Calculated properties

Calculations on C54 TiSi2 [Fddd] (-3.6% biaxial strain in the (001) plane) with hybrid DFT (HSE06) yield a lowest optical phonon at the zone centre (negative if imaginary) of 204.8 cm⁻¹.

Calculations on MnCo4Ga5 [P4/mmm] with r2SCAN+DMFT at 600 K with a fixed double counting yield a magnetic ions' share of the states at the poorer edge of the gap by DMFT, taken as 0 if there is no gap or a wide band sets it of 0.00 %.

Calculations on NiI3 [C2/m] with r2SCAN+U+rVV10 yield a states at Fermi level with spin-orbit coupling of 0.35 per eV per atom.

With DFT (r2SCAN), we obtain for Ba2Zn3Si [Fmmm] an interband ε2 (0.5 eV) of 54, an interband ε2 (0.75 eV) of 54, an interband ε2 (1 eV) of 29, an interband ε2 (1.25 eV) of 25, an interband ε2 (1.5 eV) of 18 and an interband ε2 (2 eV) of 11.

Calculations on tetragonal AgBaPS₄ [I4̄, tetragonal] with r2SCAN+rVV10 shifted to the HSE06 gap yield a refractive index at 589 nm (across c) of 2.33 and a refractive index at 589 nm (along c) of 2.12.

Calculations on a Si vacancy (V(Si)) in zircon-type HfSiO₄ with PBE0 (remark: v_Si(-4) may not be converged; v_Si can rearrange into a lower defect) yield a metastable transition level above valence band (-3/-4) of 3.29 eV.

With r2SCAN+rVV10, we obtain for a neutral Al vacancy (V(Al)) in cubic AlSb [F4̄3m, cubic] (Al-rich chemical potentials) a formation energy of 3.2 eV.

Calculations on Mg11Rh2 [I-43m] with DFT (r2SCAN) yield a formation energy of -0.2 eV/atom.

Calculations on monoclinic Y₆C₂NS₃ [C2/m, monoclinic] with DFT (r2SCAN) (remark: metallic, and in good metals electrons carry most of the heat) yield a bulk over shear modulus of 1.41, a longitudinal sound speed of 6.74 km/s, a transverse sound speed of 4.07 km/s, a mean sound speed of 4.50 km/s, a Debye temperature of 506 K and a minimum lattice thermal conductivity of 1.2 W/(m K).

Calculations on a (101̄0) slab of trigonal ZnMg₂As₂ [P3m1, trigonal] (top layer half a plane of Mg, then ZnAs, from the bulk band edges) with DFT (r2SCAN) yield a surface electron affinity of 3.2 eV.

Calculations on gamma′-Co₃Ta with r2SCAN+SOC yield a spin magnetisation of 0.45 T.

With DFT (LDA), we obtain for orthorhombic Ni₂Pt₃CoSi₃ [Imm2, orthorhombic] a density of states within about 0.2 eV of the Fermi level of 0.681 states/eV per atom.

With DFT (r2SCAN), we obtain for orthorhombic AlInAsSb [Pmm2, orthorhombic] a volume of 29 Å³/atom.

With DFT (r2SCAN), we obtain for tetragonal ordered Sc₂Ga₂.₅Al₀.₅ [P4/m, tetragonal] a unscreened plasma energy of free electrons of 3.67 eV, a lowest plasmon of 14.54 eV, a sunlight absorbed by an opaque piece of 44 %, a daylight through a 10 nm film of 22 %, a width of hyperbolic range of 0.00 eV and a mean interband ε2 from 800 to 2500 nm of 33.

Calculations on Zn2Sn3O8 [P63mc] with DFT (r2SCAN) yield an electron Frohlich coupling of 1.18, an electron polaron binding of 76 meV, an electron polaron mass of 0.31 m_e and a mean longitudinal polar phonon of 64 meV.

Calculations on tetragonal Cu₂Fe₄YCa₂Ge₆ [I4/mmm, tetragonal] with DFT (r2SCAN) yield a bulk modulus of 91 GPa.